Simulation summary

the Sb₂Te₂Se/PtS₂ vdW heterojunction was studied in r2SCAN+rVV10 with HSE06 band edges (remark: this method failed a lab check: barrier for holes), where its hole barrier from the lower sheet into the upper equals -1.502 eV.

NbNi₄Zn₃ (R3̄m) was studied in r²SCAN, where its colour CIELAB (L*) equals 82, its colour CIELAB (a*) equals 0.00, its colour CIELAB (b*) equals 2 and its colour CIELAB (C*) equals 2.

Within GGA-PBEsol, MoCr3H4 (P63/mmc) is found to have a formation energy of -0.1 eV/atom.

SrGa₄O₇ (Pmn2₁) was studied in r²SCAN, where its strongest infrared line equals 714 cm-1, its strongest infrared line's intensity equals 829 km/mol, its total infrared intensity equals 6321 km/mol and its highest polar longitudinal frequency equals 792 cm-1.

Within r2SCAN+DMFT at 600 K with a fixed double counting, Ca₂Co₃RuGa₃Ge (Pmm2) (double counting: fixed, bands: r2scan, kelvin: 600) is found to have a magnetic ions' share of the states at the poorer edge of the gap by DMFT, taken as 0 if there is no gap or a wide band sets it of 0.00 %.

high-temperature hexagonal BaAl₂O₄ was studied in r²SCAN, where its mean Bader basin volume (Ba) equals 25.6 Å³, its mean Bader basin volume (Al) equals 3.5 Å³ and its mean Bader basin volume (O) equals 17.7 Å³.

ZnSnSbAs (R3m) (at 600 K) was studied in r2SCAN+rVV10, where its frequency below which heat is carried in 100 nm grains (50%) equals 47 cm-1 and its frequency below which heat is carried in 100 nm grains (90%) equals 89 cm-1.

BaMoWO₆ (P3̄1m) was studied in HSE06, where its largest spin moment on one atom equals 1.217 μB.